First-principles data

ordered MoS₀.₂₅Se₁.₂₅Te₀.₅ in No. 1, neutral vacant Se site (Va_Se) (site 3 of 5), 24 atoms per supercell by AK13 → theoretical electronic gap between occupied and empty levels 0.079 eV
ordered In₀.₂₅Al₀.₇₅P₀.₅As₀.₅ in No. 115, Be incorporated on the Al sublattice (Be_Al) (next to 2 As and 2 P), 1/12 substitution by HSE → theoretical electronic gap between occupied and empty levels 0.000 eV
Sn₃Sr₅ in No. 69, neutral H interstitial defect (Hᵢ), 32 atoms per supercell by AM05 → theoretical electronic gap between occupied and empty levels 0.000 eV
Sn₂PtFeNb₂ in No. 122, neutral vacant Nb site (Va_Nb), 24 atoms per supercell by HSE → theoretical electronic gap between occupied and empty levels 0.000 eV, total spin magnetic moment of the cell 5 μ_B, largest local spin magnetic moment μ_spin 2.641 μ_B
ScRbGeBr₆ in No. 149, Ti incorporated on the Sc sublattice (Ti_Sc), 1/6 substitution by HSE → theoretical electronic gap between occupied and empty levels 2.536 eV, total spin magnetic moment of the cell 1 μ_B, largest local spin magnetic moment μ_spin 0.919 μ_B
Ge₅Si₇ in No. 6, neutral vacant Ge site (Va_Ge) (site 2 of 5), 24 atoms per supercell by r²SCAN → theoretical electronic gap between occupied and empty levels 0.000 eV
tetragonal indium(II) telluride, Bi incorporated on the In sublattice (Bi_In) (4-fold site), 1/16 substitution by OFR2 → theoretical electronic gap between occupied and empty levels 0.030 eV
In₂CuAuTe₄ in No. 121, Zn incorporated on the In sublattice (Zn_In), 1/8 substitution by r2SCAN+D4 → theoretical electronic gap between occupied and empty levels 0.000 eV
Ir₃Na₃Cs₆OCl₁₇ in No. 1 by rVV10 → theoretical electronic gap between occupied and empty levels 0.291 eV